Calculated properties

Task: estimate the r2SCAN meta-GGA result for Mg2HgCdS4 [Pmn21] (temperature: 300).
Answer: isotope-pure κ_ph at T = 300 K, averaged over directions (BTE, r2SCAN) 2.98 W m⁻¹ K⁻¹, four-phonon contribution to the total scattering rate of heat-carrying phonons at 300 K (BTE, r2SCAN) 19.2 % and phonon mean free path at 50% cumulative lattice thermal conductivity at 300 K (BTE, r2SCAN) 72.6 nm